Calculated properties

r2SCAN meta-GGA predicts that Y$_6$Co$_3$Ni [Pmn2$_1$, no. 31] has a unit cell volume (Z = 2) of 462.8 Å³ and a volume per atom of 23.14 Å³.
DFT (PBE) gives Ga$_3$Al$_3$AsP$_5$ [P1, no. 1] a volume of the unit cell of 255.5 Å³ and a number of atoms in the cell of 12.
PET-MAD-S 1.6 (machine-learned potential) predicts that AlNb$_2$Mo$_3$ [P2/m, no. 10] has a volume of the unit cell (6 atoms) of 97.44 Å³ and a volume per atom of 16.24 Å³.
SevenNet-l3i5 (machine-learned potential) predicts that NbV$_3$O$_8$ [Cmmm, no. 65] has a unit cell volume of 263.6 Å³, a number of formula units Z of 2 and a volume per atom of 10.98 Å³.
r2SCAN+D3(BJ) predicts that TaSnS$_4$ [P-3m1, no. 164] has a volume of the conventional unit cell of 252.0 Å³, a number of formula units Z of 2 and a volume per atom of 21.00 Å³.
r2SCAN meta-GGA gives Ba$_3$Al$_4$O$_9$ [P-1, no. 2] a unit-cell volume (32 atoms) of 508.5 Å³ and a volume per atom of 15.89 Å³.
HSE06 hybrid DFT gives Cs$_2$SrCdAs$_2$ [P-4m2, no. 115] a unit cell volume (6 atoms) of 217.2 Å³ and a volume per atom of 36.20 Å³.
r2SCAN-L predicts that CsCl-type RuGa has a unit cell volume of 27.35 Å³ and a number of formula units Z of 1.
MACE-MPA-0 (machine-learned potential) predicts that Ca3Pd2Au [P4/mmm] has a volume of the conventional unit cell (6 atoms) of 135.9 Å³.
DFT (PBEsol) gives AuCu2Sn [I-4m2] a cell volume (8 atoms) of 123.4 Å³ and a volume per atom of 15.42 Å³.
r2SCAN meta-GGA gives Ti$_5$VN$_8$ [F-43m, no. 216] a cell volume (Z = 4) of 595.8 Å³ and a volume per atom of 10.64 Å³.
SG4 gives In$_7$GaAl$_2$P$_6$As$_4$ [C2, no. 5] a volume of the unit cell of 987.8 Å³ and a number of formula units Z of 2.